Calculated properties

Q: What does r2SCAN give for Au2O3 in Fdd2?
A: The root-mean-square displacement of gold atoms along a at 298 K is 0.061 Å, the root mean square displacement (RMSD) of Au along the crystallographic b axis at 298 K is 0.059 Å, the root-mean-square displacement of gold along the c axis at 298 K is 0.076 Å, the root-mean-square displacement of oxygen atoms along a at 298 K is 0.076 Å, the root mean square displacement (RMSD) of O along the crystallographic b axis at 298 K is 0.079 Å and the root-mean-square displacement of oxygen along the c axis at 298 K is 0.088 Å.

Q: What does r2SCAN give for α-AgF2 in Pbca?
A: The root-mean-square displacement of silver atoms along a at 298 K is 0.101 Å, the root mean square displacement (RMSD) of Ag along the crystallographic b axis at 298 K is 0.095 Å, the root-mean-square displacement of silver along the c axis at 298 K is 0.117 Å, the root-mean-square displacement of fluorine atoms along a at 298 K is 0.136 Å, the root mean square displacement (RMSD) of F along the crystallographic b axis at 298 K is 0.133 Å and the root-mean-square displacement of fluorine along the c axis at 298 K is 0.146 Å.

Q: What does r2SCAN give for Gd5Pb3 in P6_3/mcm?
A: The root-mean-square displacement of gadolinium along the c axis at 298 K is 0.107 Å, the square root of the mean-square displacement (MSD) of Gd along an axis normal to c at 298 K is 0.098 Å, the root-mean-square displacement of lead along the c axis at 298 K is 0.104 Å and the square root of the mean-square displacement (MSD) of Pb along an axis normal to c at 298 K is 0.090 Å.

Q: What does r2SCAN+rVV10 give for Cl6Cs4Pb in R-3c?
A: The root-mean-square displacement of cesium along the c axis at 298 K is 0.163 Å, the square root of the mean-square displacement (MSD) of Cs along an axis normal to c at 298 K is 0.181 Å, the root-mean-square displacement of lead along the c axis at 298 K is 0.131 Å, the square root of the mean-square displacement (MSD) of Pb along an axis normal to c at 298 K is 0.142 Å, the root-mean-square displacement of chlorine along the c axis at 298 K is 0.168 Å and the square root of the mean-square displacement (MSD) of Cl along an axis normal to c at 298 K is 0.175 Å.

Q: What does r2SCAN give for monoclinic MgO4W?
A: The root-mean-square displacement of magnesium atoms along a at 298 K is 0.075 Å, the root mean square displacement (RMSD) of Mg along the crystallographic b axis at 298 K is 0.082 Å, the root-mean-square displacement of magnesium along the c axis at 298 K is 0.077 Å, the root-mean-square displacement of tungsten atoms along a at 298 K is 0.065 Å and the root mean square displacement (RMSD) of W along the crystallographic b axis at 298 K is 0.058 Å.

Q: What does r2SCAN+rVV10 give for BaBr2H6N2 in R-3m?
A: The root-mean-square displacement of barium along the c axis at 298 K is 0.133 Å, the square root of the mean-square displacement (MSD) of Ba along an axis normal to c at 298 K is 0.128 Å, the root-mean-square displacement of nitrogen along the c axis at 298 K is 0.154 Å, the square root of the mean-square displacement (MSD) of N along an axis normal to c at 298 K is 0.155 Å, the root-mean-square displacement of hydrogen along the c axis at 298 K is 0.244 Å and the square root of the mean-square displacement (MSD) of H along an axis normal to c at 298 K is 0.221 Å.

Q: What does r2SCAN give for CuInLa2S5 in Pnma?
A: The root-mean-square displacement of indium atoms along a at 298 K is 0.091 Å, the root mean square displacement (RMSD) of In along the crystallographic b axis at 298 K is 0.097 Å, the root-mean-square displacement of indium along the c axis at 298 K is 0.106 Å, the root-mean-square displacement of sulfur atoms along a at 298 K is 0.091 Å, the root mean square displacement (RMSD) of S along the crystallographic b axis at 298 K is 0.088 Å and the root-mean-square displacement of sulfur along the c axis at 298 K is 0.093 Å.

Q: What does r2SCAN+rVV10 give for CFNSSn in Pnma?
A: The root-mean-square displacement of tin atoms along a at 298 K is 0.147 Å, the root mean square displacement (RMSD) of Sn along the crystallographic b axis at 298 K is 0.156 Å, the root-mean-square displacement of tin along the c axis at 298 K is 0.166 Å, the root-mean-square displacement of carbon atoms along a at 298 K is 0.148 Å, the root mean square displacement (RMSD) of C along the crystallographic b axis at 298 K is 0.160 Å and the root-mean-square displacement of carbon along the c axis at 298 K is 0.158 Å.

Task: estimate the r2SCAN result for Ba3Sr9Al4O16F4 in P422.
Answer: root-mean-square displacement of oxygen along the c axis at 298 K 0.083 Å, square root of the mean-square displacement (MSD) of O along an axis normal to c at 298 K 0.099 Å, root-mean-square displacement of fluorine along the c axis at 298 K 0.110 Å and square root of the mean-square displacement (MSD) of F along an axis normal to c at 298 K 0.088 Å

Task: estimate the r2SCAN+U result for CuF6Ni in R-3.
Answer: root-mean-square displacement of copper along the c axis at 298 K 0.068 Å, square root of the mean-square displacement (MSD) of Cu along an axis normal to c at 298 K 0.071 Å, root-mean-square displacement of nickel along the c axis at 298 K 0.069 Å, square root of the mean-square displacement (MSD) of Ni along an axis normal to c at 298 K 0.071 Å, root-mean-square displacement of fluorine along the c axis at 298 K 0.101 Å and square root of the mean-square displacement (MSD) of F along an axis normal to c at 298 K 0.097 Å

Task: estimate the r2SCAN result for Ba3In2MoO9 in Immm.
Answer: root-mean-square displacement of molybdenum atoms along a at 298 K 0.056 Å, root mean square displacement (RMSD) of Mo along the crystallographic b axis at 298 K 0.056 Å, root-mean-square displacement of molybdenum along the c axis at 298 K 0.056 Å, root-mean-square displacement of oxygen atoms along a at 298 K 0.107 Å, root mean square displacement (RMSD) of O along the crystallographic b axis at 298 K 0.105 Å and root-mean-square displacement of oxygen along the c axis at 298 K 0.105 Å

Task: estimate the r2SCAN result for SmRhO3 in Pnma.
Answer: root-mean-square displacement of samarium atoms along a at 298 K 0.061 Å, root mean square displacement (RMSD) of Sm along the crystallographic b axis at 298 K 0.069 Å, root-mean-square displacement of samarium along the c axis at 298 K 0.069 Å, root-mean-square displacement of rhodium atoms along a at 298 K 0.052 Å, root mean square displacement (RMSD) of Rh along the crystallographic b axis at 298 K 0.054 Å and root-mean-square displacement of rhodium along the c axis at 298 K 0.056 Å

Q: What does r2SCAN+rVV10 give for F2NiS6 in C2/m?
A: The root-mean-square displacement of fluorine atoms along a at 298 K is 0.195 Å, the root mean square displacement (RMSD) of F along the crystallographic b axis at 298 K is 0.129 Å and the root-mean-square displacement of fluorine along the c axis at 298 K is 0.256 Å.

Q: What does r2SCAN give for FGd4Na5O16Si4 in I-4?
A: The root-mean-square displacement of sodium along the c axis at 298 K is 0.163 Å, the square root of the mean-square displacement (MSD) of Na along an axis normal to c at 298 K is 0.114 Å, the root-mean-square displacement of gadolinium along the c axis at 298 K is 0.072 Å, the square root of the mean-square displacement (MSD) of Gd along an axis normal to c at 298 K is 0.066 Å, the root-mean-square displacement of silicon along the c axis at 298 K is 0.063 Å and the square root of the mean-square displacement (MSD) of Si along an axis normal to c at 298 K is 0.070 Å.

Task: estimate the r2SCAN result for Cs2Ge3O9Sn in P6_3/m.
Answer: root-mean-square displacement of cesium along the c axis at 298 K 0.118 Å, square root of the mean-square displacement (MSD) of Cs along an axis normal to c at 298 K 0.117 Å, root-mean-square displacement of tin along the c axis at 298 K 0.062 Å, square root of the mean-square displacement (MSD) of Sn along an axis normal to c at 298 K 0.073 Å, root-mean-square displacement of germanium along the c axis at 298 K 0.076 Å and square root of the mean-square displacement (MSD) of Ge along an axis normal to c at 298 K 0.072 Å

Task: estimate the r2SCAN result for EuFMnSb in P4/nmm.
Answer: root-mean-square displacement of fluorine along the c axis at 298 K 0.116 Å and square root of the mean-square displacement (MSD) of F along an axis normal to c at 298 K 0.108 Å

Task: estimate the r2SCAN+rVV10 result for Hg2GeO4 in Fddd.
Answer: root-mean-square displacement of mercury atoms along a at 298 K 0.107 Å, root mean square displacement (RMSD) of Hg along the crystallographic b axis at 298 K 0.124 Å, root-mean-square displacement of mercury along the c axis at 298 K 0.087 Å, root-mean-square displacement of germanium atoms along a at 298 K 0.093 Å, root mean square displacement (RMSD) of Ge along the crystallographic b axis at 298 K 0.101 Å and root-mean-square displacement of germanium along the c axis at 298 K 0.080 Å

Task: estimate the r2SCAN+U result for CoO3Ti in R-3.
Answer: root-mean-square displacement of cobalt along the c axis at 298 K 0.074 Å, square root of the mean-square displacement (MSD) of Co along an axis normal to c at 298 K 0.067 Å, root-mean-square displacement of titanium along the c axis at 298 K 0.064 Å, square root of the mean-square displacement (MSD) of Ti along an axis normal to c at 298 K 0.064 Å, root-mean-square displacement of oxygen along the c axis at 298 K 0.077 Å and square root of the mean-square displacement (MSD) of O along an axis normal to c at 298 K 0.071 Å

Q: What does r2SCAN+rVV10 give for AsBaMgSbSr in Cmc2_1?
A: The root-mean-square displacement of barium atoms along a at 298 K is 0.098 Å, the root mean square displacement (RMSD) of Ba along the crystallographic b axis at 298 K is 0.126 Å, the root-mean-square displacement of barium along the c axis at 298 K is 0.096 Å, the root-mean-square displacement of strontium atoms along a at 298 K is 0.111 Å, the root mean square displacement (RMSD) of Sr along the crystallographic b axis at 298 K is 0.108 Å and the root-mean-square displacement of strontium along the c axis at 298 K is 0.119 Å.

Task: estimate the r2SCAN result for CaPPt3 in P4/nmm.
Answer: root-mean-square displacement of calcium along the c axis at 298 K 0.130 Å, square root of the mean-square displacement (MSD) of Ca along an axis normal to c at 298 K 0.088 Å, root-mean-square displacement of platinum along the c axis at 298 K 0.075 Å, square root of the mean-square displacement (MSD) of Pt along an axis normal to c at 298 K 0.092 Å, root-mean-square displacement of phosphorus along the c axis at 298 K 0.066 Å and square root of the mean-square displacement (MSD) of P along an axis normal to c at 298 K 0.076 Å

Task: estimate the r2SCAN+rVV10 result for Rb2S in Pnma.
Answer: root-mean-square displacement of rubidium atoms along a at 298 K 0.180 Å, root mean square displacement (RMSD) of Rb along the crystallographic b axis at 298 K 0.175 Å, root-mean-square displacement of rubidium along the c axis at 298 K 0.167 Å, root-mean-square displacement of sulfur atoms along a at 298 K 0.168 Å, root mean square displacement (RMSD) of S along the crystallographic b axis at 298 K 0.158 Å and root-mean-square displacement of sulfur along the c axis at 298 K 0.155 Å

Task: estimate the r2SCAN+U result for F5LaMn in C2/c.
Answer: root-mean-square displacement of lanthanum atoms along a at 298 K 0.086 Å, root mean square displacement (RMSD) of La along the crystallographic b axis at 298 K 0.095 Å, root-mean-square displacement of lanthanum along the c axis at 298 K 0.090 Å, root-mean-square displacement of manganese atoms along a at 298 K 0.091 Å, root mean square displacement (RMSD) of Mn along the crystallographic b axis at 298 K 0.096 Å and root-mean-square displacement of manganese along the c axis at 298 K 0.100 Å